Calculated properties

According to r2SCAN meta-GGA, Zr3Ni4Ge4 (Immm, #71) has a Re(ε) at 633 nm of 5.8 and an imaginary dielectric function ε_2(633 nm) of 20. At the r2SCAN and PBEsol+U level, EuIr2P2 (P3221, #154) (remark: signs depend on the cell's orientation) shows a piezoelectric matrix element d11 (strain-charge form) of 12.8 pC/N and a piezoelectric matrix element d14 (strain-charge form) of -12.9 pC/N. At the HSE06 + SOC level, negative charge carriers (e⁻) in ordered Hg0.5Zn0.5Se (Cm, #8) shows a Seebeck coefficient (1e+18 cm⁻³ doping, 300 K) of -179 μV/K and a Seebeck coefficient (1e+19 cm⁻³ doping, 300 K) of -57 μV/K. According to r2SCAN+U, scaled to measurement, tetragonal rubidium trifluorocadmate has a Mn²⁺ luminescence energy from r2SCAN+U of 2.17 eV. At the r2SCAN meta-GGA level, V5W2Cr (I4/mmm) shows a magnitude of m_s(Cr) with SOC of 1.41 μ_B. According to r2SCAN meta-GGA, B1 muriate of potash has a low-frequency dielectric constant of 4.7. As measured, it has a static permittivity of 4.75 (sylvite, at 400 MHz). At the SevenNet-0 (machine-learned potential) level, NiLi (Pm-3m) shows a volume per atom of 10.7 Å3/atom. According to phonons alone in PBEsol, with the spins held in order, at 300 K, CoNiPt2 (P4/mmm, #123) has a phonon-limited electrical resistivity at 300 K of 4.26 micro-ohm cm and a phonon-limited electron MFP at 300 K of 30.6 nm. According to r2SCAN meta-GGA, La2IrSi (P21/m, #11) has a Drude plasma frequency of 2.62 eV, a root mean square (RMS) electron velocity on the Fermi surface of 2.95 ×10⁵ m/s, an interconnect figure of merit ρλ of 22.6 ×10⁻¹⁶ Ω m², a ħω_p,min of 1.98 eV, a maximum plasma frequency of 3.35 eV and a ρλ product along the best axis of 14.8 ×10⁻¹⁶ Ω m². According to HSE06 + SOC, holes in the valence band of CdZn2O3 (Cc, #9) has a peak thermoelectric power factor per relaxation time at 300 K of 20 ×10¹⁰ W/(m K² s), a peak thermoelectric power factor per relaxation time at 600 K of 51 ×10¹⁰ W/(m K² s) and a peak thermoelectric power factor per relaxation time at 900 K of 76 ×10¹⁰ W/(m K² s). According to r2SCAN meta-GGA, BaUTiO6 (P21/c, #14) has an energy spacing of the two uppermost valence bands of 0.04 eV. According to r2SCAN + SOC, CoNiZnGa (F-43m, #216) has a cobalt orbital moment m_orb for S ∥ c of 0.046 μ_B and an orbital magnetic moment of cobalt with spins along the a axis of 0.050 μ_B. At the HSE06 hybrid DFT level, Na2AuF (R-3m, #166) (remark: without LO-TO splitting) shows a highest phonon wavenumber at q = 0 (without LO–TO splitting) of 284 cm^-1. At the r2SCAN+rVV10 level, C26H34N8NiO6S2 (P-1) shows a volume per atom of 9.4 Å3/atom. According to HSEsol, CoPt3Fe4 (C2/m, #12) has a DOS near E_F (about ±0.2 eV) of 0.460 states/eV per atom, a spin polarization near the Fermi level of -47.56 % and a maximum site-projected spin moment of 3.382 μ_B. At the MS1 level, a Ga dopant on a Ge site in LaCu3Ge2 (P63/mmc, #194) (1 in 12) shows a DOS near E_F (about ±0.4 eV) of 0.388 states/eV per atom.